Computed values

Within r²SCAN+rVV10, monoclinic TaTe2Cl2 [No. 12] is found to have an energy above hull of 121 meV/atom, a cohesive energy of 4.04 eV/atom, a density of 6.07 g/cm³ and a formation energy with spin-orbit coupling of -0.842 eV/atom.

Tl2MnNp2S6 [C2/m] was studied in r²SCAN+rVV10, where its energy above hull equals 56 meV/atom, its cohesive energy equals 4.61 eV/atom, its density equals 6.35 g/cm³ and its formation energy with spin-orbit coupling equals -1.266 eV/atom.

triclinic Fe4O3F5 [No. 2] was studied in r²SCAN+U, where its energy above hull equals 34 meV/atom and its density equals 4.49 g/cm³.

Within r2SCAN, monoclinic calcium aluminum pentahydride [No. 14] is found to have an energy above hull of 0.0 meV/atom, a cohesive energy of 2.85 eV/atom and a density of 1.73 g/cm³.

Within r²SCAN+rVV10, Cs2NbNiS4 [Fddd] is found to have an energy above hull of 14 meV/atom, a cohesive energy of 4.46 eV/atom and a density of 3.81 g/cm³.

Within r2SCAN, monoclinic PuCr2Na3S6 [No. 12] is found to have an energy above hull of 44 meV/atom, a cohesive energy of 4.05 eV/atom, a density of 4.27 g/cm³ and a formation energy with spin-orbit coupling of -1.442 eV/atom.

monoclinic MgGd2Na2Si4O12F2 [No. 14] was studied in r2SCAN, where its energy above hull equals 0.0 meV/atom, its cohesive energy equals 6.14 eV/atom and its density equals 4.34 g/cm³.

Within r²SCAN+rVV10, triclinic C16H14O4S2 [No. 2] is found to have an energy above hull of 192 meV/atom, a cohesive energy of 5.04 eV/atom and a density of 1.53 g/cm³.

Within r²SCAN+U, MnSb2O6Se [C2/c] is found to have an energy above hull of 284 meV/atom, a density of 5.20 g/cm³ and a formation energy with spin-orbit coupling of -1.319 eV/atom.

Within r2SCAN, monoclinic lutetium molybdate [No. 15] is found to have an energy above hull of 8 meV/atom, a cohesive energy of 6.20 eV/atom and a density of 6.29 g/cm³.

Within r²SCAN+rVV10, triclinic Ru2La10Br15 [No. 2] is found to have an energy above hull of 12 meV/atom, a cohesive energy of 4.70 eV/atom and a density of 4.97 g/cm³.

Within r2SCAN, In2O(AsO4) [P-1] is found to have an energy above hull of 62 meV/atom, a cohesive energy of 4.34 eV/atom and a density of 6.01 g/cm³.

Within r2SCAN, rhombohedral Y2La4Ca [No. 166] is found to have an energy above hull of 14 meV/atom, a cohesive energy of 3.71 eV/atom and a density of 4.88 g/cm³.

Experiment gives Ca5(PO4)3Br (P63/m) a density of 3.376 g/cm³ (apatite, X-ray density, from lattice parameters). Ca5(PO4)3Br [P63/m] was studied in r2SCAN, where its energy above hull equals 0.0 meV/atom, its cohesive energy equals 5.77 eV/atom and its density equals 3.37 g/cm³.

Within r²SCAN+U, monoclinic NaMnCO7P [No. 4] is found to have an energy above hull of 13 meV/atom and a density of 2.75 g/cm³.

Within r2SCAN, perovskite samarium scandate (remark: 4f levels left out) is found to have an energy above hull of 0.0 meV/atom and a density of 6.37 g/cm³.

rhombohedral PaAc3K3S8 [No. 166] was studied in r²SCAN+rVV10, where its energy above hull equals 50 meV/atom, its cohesive energy equals 5.17 eV/atom, its density equals 4.46 g/cm³ and its formation energy with spin-orbit coupling equals -2.117 eV/atom.

monoclinic EuB2S4 [No. 14] was studied in r2SCAN, where its energy above hull equals 0.0 meV/atom, its cohesive energy equals 4.84 eV/atom and its density equals 3.86 g/cm³.

Within r²SCAN+rVV10, cesium silver antimony chloride double perovskite is found to have an energy above hull of 0.0 meV/atom, a cohesive energy of 3.13 eV/atom, a density of 3.93 g/cm³ and a formation energy with spin-orbit coupling of -1.581 eV/atom.

C18H16N2O2S2 [P-1] was studied in r²SCAN+rVV10, where its energy above hull equals 226 meV/atom, its cohesive energy equals 5.01 eV/atom and its density equals 1.53 g/cm³.

monoclinic ScY2Rb3Se6 [No. 12] was studied in r²SCAN+rVV10, where its energy above hull equals 6 meV/atom, its cohesive energy equals 4.61 eV/atom and its density equals 4.52 g/cm³.

Within r²SCAN+rVV10, K3Pm2TbTe6 [C2/m] (remark: 4f levels left out) is found to have an energy above hull of 1 meV/atom, a density of 5.12 g/cm³ and a formation energy with spin-orbit coupling of -1.656 eV/atom.

rhombohedral La3TlRb4O8 [No. 166] was studied in r2SCAN, where its energy above hull equals 37 meV/atom, its cohesive energy equals 4.84 eV/atom, its density equals 5.93 g/cm³ and its formation energy with spin-orbit coupling equals -2.357 eV/atom.

cubic ReFr2Br6 [No. 225] was studied in r²SCAN+rVV10, where its energy above hull equals 0.0 meV/atom, its density equals 5.92 g/cm³ and its formation energy with spin-orbit coupling equals -1.238 eV/atom.

Within r²SCAN+rVV10, trigonal TiAt2 [No. 164] (remark: One compound that might be among its lowest competing phases, Ti7At16 (structure by analogy, space group Pnnm, with 46 atoms in its primitive cell), went uncalculated, so the energy above the hull may be too low) is found to have an energy above hull of 0.0 meV/atom.

triclinic C12H17NO3 [No. 2] was studied in r²SCAN+rVV10, where its energy above hull equals 114 meV/atom, its cohesive energy equals 4.71 eV/atom and its density equals 1.42 g/cm³.

Within r²SCAN+U+rVV10, monoclinic FeMnBr6 [No. 15] is found to have an energy above hull of 37 meV/atom and a density of 4.43 g/cm³.

Within r²SCAN+rVV10, tetragonal AuFrBr3 [No. 139] is found to have an energy above hull of 0.0 meV/atom, a density of 6.47 g/cm³ and a formation energy with spin-orbit coupling of -1.004 eV/atom.

Within r²SCAN+rVV10, orthorhombic Sn6Br5Cl7 [No. 38] is found to have an energy above hull of 84 meV/atom, a cohesive energy of 3.06 eV/atom, a density of 3.79 g/cm³ and a formation energy with spin-orbit coupling of -0.973 eV/atom.

Within r²SCAN+U, Li9V5Si2O16 [P-1] is found to have an energy above hull of 46 meV/atom and a density of 3.84 g/cm³.

Ba3Sr2 [P21/m] was studied in r2SCAN, where its energy above hull equals 29 meV/atom, its cohesive energy equals 1.93 eV/atom and its density equals 3.08 g/cm³.

Within r²SCAN+rVV10, monoclinic In5Br3Cl2 [No. 12] is found to have an energy above hull of 56 meV/atom, a cohesive energy of 2.82 eV/atom and a density of 5.07 g/cm³.